DFT-PBE predicts that FeGaO₃ in #155 (+2.4% biaxial strain in the (11-20) plane) (remark: not the ground state) has an εzz (z normal to the (11-20) plane) of -2.087 %.

DFT-PBEsol predicts that 6H-SiC in P63mc (+2.4% biaxial strain in the (11-20) plane) has an εzz (z normal to the (11-20) plane) of -0.701 %.